Computed values

| Formula | Symmetry | Method | Result |
|---|---|---|---|
| Y3MgCo8 | R3m | DFT (r2SCAN) | nearest neighbours (Co–Co) 2.44 Å; nearest neighbours (Y–Co) 2.84 Å; nearest neighbours (Mg–Co) 2.89 Å |
| Al4Si | I4/m | DFT (r2SCAN) | bulk modulus 91 GPa |
| Hf2FeAl | P4/mmm | DFT (r2SCAN) | largest spin moment within a sphere 1.80 μB |
| Cu2TiO4 | Fd-3m | DFT (PBEsol) | volume 10.4 Å³ per atom |